DFT results

compound; space group; system; functional; result
hexagonal Mn3W2Si; No. 194; -; r²SCAN; bulk elastic modulus 253 GPa
Cu2ZnGeTe2S2; C2; -; HSE; computed band gap Eg 1.06 eV
orthorhombic PdK2ClBr3; No. 38; -; r²SCAN; V/N 32.7 A^3/atom
monoclinic MoCrSr4O8; No. 12; temperature: 600 K; r2SCAN+U; "median mean free path of heat-carrying phonons 15 nm; median vg of heat-carrying phonons 3.4 km/s; median lifetime of heat-carrying phonons 3.6 ps"
monoclinic AlIn3Sb2As2; No. 5; under 1 GPa pressure; GGA-PBEsol; lowest zone-center optical phonon frequency (negative if imaginary) 43.42 cm-1
Cr2Ca3Si3O12 garnet; -; -; optB88-vdW; computed direct gap Eg^dir 2.36 eV
FeCoAl2; P4/mmm; (111) surface; RPBE; Cl adsorption energy (RPBE) -1.007 eV
tetragonal AlFeY2C; No. 123; -; r²SCAN; N(EF) 0.44 per eV per atom